Calculated properties

Calculations on the As(0001)/1L phosphorene contact with r2SCAN+rVV10 yield a unrelaxed work of separation of 0.317 J/m², a spacing of 3.32 Å, a work function of the contact of 4.40 eV and a change of vacuum level on adding the sheet of 0.150 eV.
With r2SCAN+rVV10, we obtain for the HfSiS/1L antimonene contact a unrelaxed work of separation of 0.299 J/m², a spacing of 3.13 Å, a work function of the contact of 4.72 eV and a change of vacuum level on adding the sheet of -0.0842 eV.
With r2SCAN+rVV10, we obtain for the Rh(110)/1L GeS contact (remark: the sheet didn't stay whole) a unrelaxed work of separation of 5.11 J/m², a spacing of 1.17 Å, a work function of the contact of 4.55 eV and a change of vacuum level on adding the sheet of -0.158 eV.
Calculations on the Ag(100)/1L α-In<sub>2</sub>Se<sub>3</sub> (tetrahedral In down) contact with r2SCAN+rVV10 yield a unrelaxed work of separation of 0.553 J/m², a spacing of 2.66 Å, a work function of the contact of 4.30 eV and a change of vacuum level on adding the sheet of 1.14 eV.
With r2SCAN+rVV10, we obtain for the NiSi<sub>2</sub>(111)/1L BiOCl contact a unrelaxed work of separation of 0.255 J/m², a spacing of 3.213 Å, a work function of the contact of 4.608 eV and a change of vacuum level on adding the sheet of -0.056 eV.
Calculations on monolayer WS2 on Mo(100) with r2SCAN+rVV10 yield a unrelaxed work of separation of 1.874 J/m², a spacing of 2.147 Å, a work function of the contact of 3.908 eV and a change of vacuum level on adding the sheet of 0.565 eV.
With r2SCAN+rVV10, we obtain for the Sn(101)/1L GaSe contact a unrelaxed work of separation of 0.287 J/m², a spacing of 3.39 Å, a work function of the contact of 4.14 eV and a change of vacuum level on adding the sheet of -0.0487 eV.
Calculations on the W(110)/1L arsenene contact with r2SCAN+rVV10 (remark: the sheet didn't stay whole) yield a unrelaxed work of separation of 2.694 J/m², a spacing of 2.324 Å, a work function of the contact of 5.053 eV and a change of vacuum level on adding the sheet of -0.467 eV.
Calculations on the HfTe<sub>2</sub>/1L PtSe<sub>2</sub> contact with r2SCAN+rVV10 yield a unrelaxed work of separation of 0.250 J/m², a spacing of 3.532 Å, a work function of the contact of 4.880 eV and a change of vacuum level on adding the sheet of 0.048 eV.
With r2SCAN+rVV10, we obtain for the Ir(110)/1L PtSe<sub>2</sub> contact (remark: the sheet didn't stay whole) a unrelaxed work of separation of 2.04 J/m², a spacing of 2.19 Å and a work function of the contact of 4.90 eV.
Calculations on monolayer antimonene on Tl(0001) with r2SCAN+rVV10 yield a unrelaxed work of separation of 0.498 J/m², a spacing of 3.06 Å and a work function of the contact of 3.61 eV.
Calculations on the Tl(0001)/1L BiOBr contact with r2SCAN+rVV10 yield a unrelaxed work of separation of 0.347 J/m², a spacing of 3.231 Å, a work function of the contact of 3.595 eV and a change of vacuum level on adding the sheet of 0.701 eV.
With r2SCAN+rVV10, we obtain for the 1T-TaS<sub>2</sub>/1L SnSe<sub>2</sub> contact a unrelaxed work of separation of 0.262 J/m², a spacing of 3.288 Å and a work function of the contact of 5.175 eV.
Calculations on monolayer WSSe (Se side down) on RuAl(110) with r2SCAN+rVV10 yield a unrelaxed work of separation of 1.065 J/m², a spacing of 2.578 Å, a work function of the contact of 4.835 eV and a change of vacuum level on adding the sheet of 0.116 eV.
Calculations on the Al(110)/1L WSSe (S side down) contact with r2SCAN+rVV10 yield a unrelaxed work of separation of 0.588 J/m², a spacing of 2.53 Å, a work function of the contact of 4.07 eV and a change of vacuum level on adding the sheet of -0.410 eV.
Calculations on the 1T-TaS<sub>2</sub>/1L PdSe<sub>2</sub> contact with r2SCAN+rVV10 yield a unrelaxed work of separation of 0.308 J/m², a spacing of 3.00 Å and a work function of the contact of 5.19 eV.
Calculations on the HfN(100)/1L MoSSe (S side down) contact with r2SCAN+rVV10 yield a unrelaxed work of separation of 1.61 J/m², a spacing of 2.76 Å, a work function of the contact of 2.25 eV and a change of vacuum level on adding the sheet of 1.86 eV.